| Formula | Symmetry | Case | Theory | Remark | Result |
|---|---|---|---|---|---|
| Ga2Al3O8 | C2/m | -1% uniaxial strain along [100] | GGA-PBEsol | - | calculated energy band gap 0.00 eV |
| LaBi2O4Te | P4/mmm | - | r2SCAN meta-GGA | - | average volume of lanthanum atoms by Bader partitioning 17.5 Å³; average volume of bismuth atoms by Bader partitioning 21.7 Å³; average volume of oxygen atoms by Bader partitioning 13.9 Å³; average volume of tellurium atoms by Bader partitioning 44.2 Å³ |
| CrAlB | Cmcm | - | r2SCAN meta-GGA | - | width of the hyperbolic energy window 0.00 eV; chroma in the L*a*b* color space 4; L* 76; a* 1; b* color value (+ yellow, − blue) 4; lowest of the three principal plasma energies 1.24 eV |
| Cs3Na3CdBr8 | R-3m | - | r2SCAN+rVV10 | - | energy above the convex hull 63 meV per atom; E_coh per atom 2.97 eV atom⁻¹; density 3.80 g/cc |
| NaTlV2Cl8 | R-3 | - | r2SCAN+U+rVV10 | - | electron DOS mass mde 9.7 mₑ; NC (300 K) 7.6e+20 cm⁻³; E(next same-spin CB) − E(lowest CB) 0.00 eV; energy of the opposite-spin conduction band minimum above the CBM 0.87 eV; mh* 13 mₑ; valence band DOS mass 11 mₑ |
| Pt3Tl2 | P63/mmc | - | r2SCAN meta-GGA | - | N_5d(EF) of Pt in states/(eV·Pt atom) 0.10; N_6s(EF) of Tl in states/(eV·Tl atom) 0.011; N_6p(EF) of Tl in states/(eV·Tl atom) 0.056 |
| YSeI | Pmmn | - | HSE06+D3 | - | lowest zone-center optical phonon frequency (negative if imaginary) 41.39 cm-1 |
| Y2AlN3 | C2/m | - | r2SCAN meta-GGA | - | bulk elastic modulus 154 GPa |
| PtSnTe | P213 | (2 1 0) surface, terminated by Sn over Pt, from the bulk band edges | HSE06 hybrid DFT | - | surface ionization potential 4.73 eV |
| SbInSeTe2 | R3m | freestanding sheet, 1 layer | PBE0@PBE | doubtful | E_vac − E_CBM 3.80 eV |
| BiSbTe3 | P21/m | freestanding sheet, 2 layers | r2SCAN+D3(BJ) | - | cleavage energy Ecl 0.32 J m⁻² |
| BaAg2Zn3 | Cmcm | (3 1 1) surface | r2SCAN meta-GGA | - | surface energy per unit area 0.81 J m⁻² |